Calculated properties

Q: What does r²SCAN+rVV10 give for C12H10BiBr3N2 in P-1, #2?
A: The E above hull is 207 meV per atom, the cohesive energy (E_coh) is 4.84 eV/atom, the density is 2.89 g cm⁻³ and the E_form (SOC) is -0.098 eV/atom.

Q: What does r²SCAN+rVV10 give for KY3Ag2Se6 in C2/m, #12?
A: The E above hull is 58 meV per atom, the cohesive energy (E_coh) is 4.62 eV/atom and the density is 5.37 g cm⁻³.

Q: What does r²SCAN+rVV10 give for CsBaAs3 in C2/m?
A: The E above hull is 16 meV per atom, the cohesive energy (E_coh) is 3.29 eV/atom and the density is 4.72 g cm⁻³.

Task: estimate the r²SCAN+rVV10 result for C2HAg2ClN2S2 in P21/c, #14.
Answer: E above hull 254 meV per atom, cohesive energy (E_coh) 4.11 eV/atom and density 3.73 g cm⁻³